Computed values

Calculations on orthorhombic Sm₃Ru₂Ge₂ in Pbcm with r2SCAN yield a mean Bader basin volume (Sm) of 19.6 Å³, a mean Bader basin volume (Ru) of 22.6 Å³ and a mean Bader basin volume (Ge) of 23.1 Å³. Calculations on orthorhombic Sr₃Pd₃In in Cmcm with r2SCAN yield a mean Bader basin volume (Sr) of 21.1 Å³, a mean Bader basin volume (Pd) of 31.0 Å³ and a mean Bader basin volume (In) of 29.1 Å³. With r2SCAN+rVV10, we obtain for trigonal RbLiPtCl₆ in P312 a mean Bader basin volume (Rb) of 28.4 Å³, a mean Bader basin volume (Li) of 3.5 Å³, a mean Bader basin volume (Pt) of 14.2 Å³ and a mean Bader basin volume (Cl) of 30.2 Å³. Calculations on monoclinic K₃AcNp₂Se₆ in C2/m with r2SCAN+rVV10 yield a mean Bader basin volume (K) of 21.8 Å³, a mean Bader basin volume (Ac) of 25.6 Å³, a mean Bader basin volume (Np) of 22.8 Å³ and a mean Bader basin volume (Se) of 40.4 Å³. With r2SCAN, we obtain for orthorhombic Sr₃Ga₃Ge₂ in Cmcm a mean Bader basin volume (Sr) of 20.9 Å³, a mean Bader basin volume (Ga) of 28.4 Å³ and a mean Bader basin volume (Ge) of 31.2 Å³. Calculations on tetragonal La₄Cu in I4/m with r2SCAN yield a mean Bader basin volume (La) of 34.0 Å³ and a mean Bader basin volume (Cu) of 27.5 Å³. With r2SCAN+U, we obtain for triclinic Mn₇W(PO₄)₁₂ in P1 a mean Bader basin volume (Mn) of 6.5 Å³, a mean Bader basin volume (W) of 8.3 Å³, a mean Bader basin volume (P) of 2.8 Å³ and a mean Bader basin volume (O) of 14.5 Å³. Calculations on BaHg2TcF8 in P-1 with r2SCAN yield a mean Bader basin volume (Ba) of 24.5 Å³, a mean Bader basin volume (Hg) of 27.7 Å³, a mean Bader basin volume (Tc) of 10.3 Å³ and a mean Bader basin volume (F) of 14.8 Å³. With r2SCAN, we obtain for monoclinic Zr₃Ni₂Si₄ in C2/m a mean Bader basin volume (Zr) of 13.9 Å³, a mean Bader basin volume (Ni) of 14.3 Å³ and a mean Bader basin volume (Si) of 16.9 Å³. Calculations on tetragonal Sr₂NiRh₄As₃ in P-4m2 with r2SCAN yield a mean Bader basin volume (Sr) of 16.9 Å³, a mean Bader basin volume (Ni) of 13.8 Å³, a mean Bader basin volume (Rh) of 19.3 Å³ and a mean Bader basin volume (As) of 18.8 Å³. With r2SCAN, we obtain for orthorhombic NdPtSn in Pnma a mean Bader basin volume (Nd) of 20.0 Å³, a mean Bader basin volume (Pt) of 27.3 Å³ and a mean Bader basin volume (Sn) of 22.3 Å³. Calculations on pseudobrookite Fe₂TiO₅ with r2SCAN+U yield a mean Bader basin volume (Fe) of 7.9 Å³, a mean Bader basin volume (Ti) of 7.1 Å³ and a mean Bader basin volume (O) of 13.8 Å³. Calculations on monoclinic SbAsF₈ in P2₁/m with r2SCAN+rVV10 yield a mean Bader basin volume (Sb) of 8.3 Å³, a mean Bader basin volume (As) of 13.7 Å³ and a mean Bader basin volume (F) of 15.7 Å³. Calculations on VCl3 in P-1 with r2SCAN+U+rVV10 yield a mean Bader basin volume (V) of 9.3 Å³ and a mean Bader basin volume (Cl) of 27.7 Å³. With r2SCAN, we obtain for trigonal Ti₆Al₂O in P-3m1 a mean Bader basin volume (Ti) of 13.5 Å³, a mean Bader basin volume (Al) of 22.0 Å³ and a mean Bader basin volume (O) of 9.8 Å³. With r2SCAN+rVV10, we obtain for hexagonal Y₃AsTe₃ in P6₃/m a mean Bader basin volume (Y) of 16.3 Å³, a mean Bader basin volume (As) of 35.6 Å³ and a mean Bader basin volume (Te) of 48.3 Å³. Calculations on MgCoPt2 in P4/mmm with r2SCAN yield a mean Bader basin volume (Mg) of 5.2 Å³, a mean Bader basin volume (Co) of 10.0 Å³ and a mean Bader basin volume (Pt) of 21.3 Å³. With r2SCAN, we obtain for hexagonal IrZn₂Ga in P6₃/mmc a mean Bader basin volume (Ir) of 21.6 Å³, a mean Bader basin volume (Zn) of 13.1 Å³ and a mean Bader basin volume (Ga) of 13.7 Å³. Calculations on monoclinic Co₂Ni₅Rh₅ in C2/m with r2SCAN yield a mean Bader basin volume (Co) of 10.4 Å³, a mean Bader basin volume (Ni) of 10.6 Å³ and a mean Bader basin volume (Rh) of 14.5 Å³. With r2SCAN, we obtain for YbAgGa2 in Pnma a mean Bader basin volume (Yb) of 16.4 Å³, a mean Bader basin volume (Ag) of 21.7 Å³ and a mean Bader basin volume (Ga) of 19.3 Å³. Calculations on monoclinic Ca₂MgUS₆ in P2₁/c with r2SCAN yield a mean Bader basin volume (Ca) of 13.7 Å³, a mean Bader basin volume (Mg) of 5.7 Å³, a mean Bader basin volume (U) of 17.1 Å³ and a mean Bader basin volume (S) of 29.2 Å³. With r2SCAN, we obtain for orthorhombic LaRh₅Sb₂ in Immm a mean Bader basin volume (La) of 21.4 Å³, a mean Bader basin volume (Rh) of 18.2 Å³ and a mean Bader basin volume (Sb) of 18.4 Å³. Calculations on Cu2Ti3Nb(PO4)6 in R3 with r2SCAN+U yield a mean Bader basin volume (Cu) of 13.8 Å³, a mean Bader basin volume (Ti) of 7.1 Å³, a mean Bader basin volume (Nb) of 9.0 Å³, a mean Bader basin volume (P) of 2.8 Å³ and a mean Bader basin volume (O) of 15.5 Å³. Calculations on tetragonal YbCu₂Si₂ in I4/mmm with r2SCAN yield a mean Bader basin volume (Yb) of 15.0 Å³, a mean Bader basin volume (Cu) of 14.0 Å³ and a mean Bader basin volume (Si) of 17.3 Å³.